Q: What does PBE+U give for Sr3MnNiO6 [C2/c]?
A: The unit cell volume is 593.6 Å³ and the number of formula units Z is 4.

Q: What does r2SCAN+U give for CoMn(PO4)2 [P1]?
A: The unit cell volume (Z = 3) is 420.1 Å³ and the volume per atom is 11.67 Å³.

Q: What does r2SCAN+rVV10 give for Ba2SeF2 [Fddd]?
A: The unit cell volume (40 atoms) is 1036 Å³.

Q: What does r2SCAN give for ScMn3Si [C2/m]?
A: The unit cell volume is 898.2 Å³ and the number of formula units Z is 12.

Q: What does r2SCAN give for YCuSe2 [P21/c]?
A: The unit cell volume is 338.4 Å³ and the number of atoms in the cell is 16.

Task: estimate the PBEsol result for AuAlS2 [P4_2/m] (remark: doubtful: it relaxed to a cell whose proportions differ from the given one's by over 8%).
Answer: unit cell volume 200.1 Å³, number of formula units Z 2 and volume per atom 25.01 Å³

Q: What does LDA give for Cd2Zn2S3Te [P3m1]?
A: The unit cell volume is 183.7 Å³ and the number of formula units Z is 1.

Q: What does r2SCAN give for B2 RuGa?
A: The unit cell volume (Z = 1) is 26.96 Å³.